Calculated properties

crystal  space group  case  method  ΔH_f of the defect at E_F = E_VBM + E_g/2 in its most favorable growth limit [eV]  interstitial formation energy at mid-gap (elemental reference) [eV]
Sc2Se2S  C2/m  interstitial Ni  the study of a defect (r²SCAN, against HSE06's band edges)  0.41  0.41